- hexagonal MoCrP2 [P6_3/mmc]: r2SCAN closest Cr–P contact distance 2.42 Å, closest Mo–P contact distance 2.46 Å
- Sr2Pt7GaP3 [I-4m2]: r2SCAN closest Pt–P contact distance 2.35 Å, closest Pt–Ga contact distance 2.79 Å, Pt–Pt nearest-neighbor distance 2.79 Å, closest Sr–P contact distance 3.08 Å
- orthorhombic Nb12Bi3Sb [Pmmm]: r2SCAN Nb–Nb nearest-neighbor distance 2.63 Å, closest Nb–Sb contact distance 2.95 Å, closest Nb–Bi contact distance 2.98 Å
- orthorhombic SrTbCuSe3 [Cmcm]: r2SCAN closest Cu–Se contact distance 2.44 Å, closest Tb–Se contact distance 2.86 Å, closest Sr–Se contact distance 3.11 Å
- monoclinic Rb5Br2Cl3 [C2/m]: r2SCAN+rVV10 closest Rb–Cl contact distance 3.11 Å, closest Rb–Br contact distance 3.53 Å
- monoclinic Fe2AuBr8 [C2/m]: r2SCAN+U+rVV10 closest Fe–Br contact distance 2.30 Å, closest Au–Br contact distance 2.54 Å
- rhombohedral CaLa3Ni14 [R3m]: r2SCAN Ni–Ni nearest-neighbor distance 2.43 Å, closest Ca–Ni contact distance 2.87 Å, closest La–Ni contact distance 2.87 Å
- orthorhombic BaNiHfS3 [Cmcm]: r2SCAN closest Ni–S contact distance 2.26 Å, closest Hf–S contact distance 2.54 Å, closest Ba–S contact distance 3.07 Å
- La2Ni2SbP [P-6m2]: r2SCAN closest Ni–P contact distance 2.43 Å, closest Ni–Sb contact distance 2.43 Å, closest La–Ni contact distance 3.12 Å
- tetragonal Tl2SnCl2F2 [I4/mmm]: r2SCAN+rVV10 closest Sn–F contact distance 2.30 Å, closest Sn–Cl contact distance 2.89 Å, closest Tl–Cl contact distance 3.03 Å
- angelellite (Fe4O3(AsO4)2) [P-1]: r2SCAN+U closest As–O contact distance 1.67 Å, closest Fe–O contact distance 1.79 Å
- tetragonal Zr2Co2Zn [P4/mbm]: r2SCAN Co–Co nearest-neighbor distance 2.34 Å, closest Zr–Co contact distance 2.59 Å, closest Co–Zn contact distance 2.78 Å
- orthorhombic SrAuScTe3 [Pnma]: r2SCAN+rVV10 closest Au–Te contact distance 2.77 Å, closest Sc–Te contact distance 2.89 Å, closest Sr–Te contact distance 3.31 Å
- cubic CsPdCl3 [Pm-3m]: r2SCAN+rVV10 closest Pd–Cl contact distance 2.50 Å, closest Cs–Cl contact distance 3.53 Å
- tetragonal La2Ag3Zn4Ga [P-4m2]: r2SCAN closest Ag–Zn contact distance 2.57 Å, closest Zn–Ga contact distance 2.60 Å, closest La–Zn contact distance 3.34 Å
- tetragonal Fe2MnAl [P4/mmm]: r2SCAN Fe–Fe nearest-neighbor distance 2.53 Å, closest Mn–Al contact distance 2.53 Å
- CaLa2Cu3 [P4/mmm]: r2SCAN closest La–Cu contact distance 3.09 Å, closest Ca–Cu contact distance 3.15 Å
- orthorhombic La4PdGe [Pmmn]: r2SCAN closest La–Pd contact distance 2.83 Å, closest La–Ge contact distance 3.20 Å, La–La nearest-neighbor distance 3.23 Å
- trigonal MnNi2Ga2 [P-3m1]: r2SCAN closest Ni–Ga contact distance 2.40 Å, closest Mn–Ni contact distance 2.46 Å
- orthorhombic Y3IrSe2 [Fddd]: r2SCAN closest Y–Ir contact distance 2.76 Å, closest Y–Se contact distance 2.92 Å
- CaZnV2O6 [P-1]: r2SCAN+U closest V–O contact distance 1.71 Å, closest Zn–O contact distance 1.93 Å, closest Ca–O contact distance 2.34 Å
- monoclinic Ag3Cu4F12 [C2/m]: r2SCAN+U closest Cu–F contact distance 1.90 Å, closest Ag–F contact distance 2.22 Å
- C5H6CoO4 [P2/c]: r2SCAN+rVV10 closest H–C contact distance 1.09 Å, closest C–O contact distance 1.26 Å, closest Co–O contact distance 1.94 Å
- Ba2Zn17 [R-3m]: r2SCAN Zn–Zn nearest-neighbor distance 2.59 Å, closest Ba–Zn contact distance 3.30 Å
- Zr2TaRh [P4/mmm]: r2SCAN closest Zr–Rh contact distance 2.85 Å, closest Zr–Ta contact distance 2.97 Å
- trigonal SrVTeO6 [P-31c]: r2SCAN closest Te–O contact distance 1.93 Å, closest V–O contact distance 1.93 Å, closest Sr–O contact distance 2.56 Å
- trigonal RbTlNiBr6 [P312]: r2SCAN+U+rVV10 closest Ni–Br contact distance 2.57 Å, closest Tl–Br contact distance 2.76 Å, closest Rb–Br contact distance 3.37 Å
- tetragonal NbPt6Sn [P4/mmm]: r2SCAN closest Nb–Pt contact distance 2.77 Å, Pt–Pt nearest-neighbor distance 2.77 Å, closest Pt–Sn contact distance 2.82 Å
- monoclinic CsSbS2 [P2_1/c]: r2SCAN+rVV10 closest Sb–S contact distance 2.39 Å, closest Cs–S contact distance 3.55 Å
- orthorhombic Ag2HgGeTe2S2 [Fmm2]: r2SCAN+rVV10 closest Ge–S contact distance 2.25 Å, closest Ag–S contact distance 2.50 Å, closest Ge–Te contact distance 2.58 Å, closest Hg–Te contact distance 2.76 Å
- tetragonal SrCaCuO2Br2 [I4mm]: r2SCAN+rVV10 closest Cu–O contact distance 1.95 Å, closest Ca–O contact distance 2.46 Å, closest Sr–O contact distance 2.60 Å, closest Cu–Br contact distance 2.89 Å, closest Sr–Br contact distance 3.10 Å
- orthorhombic TiTaB4 [Immm]: r2SCAN B–B nearest-neighbor distance 1.77 Å, closest Ta–B contact distance 2.39 Å, closest Ti–B contact distance 2.39 Å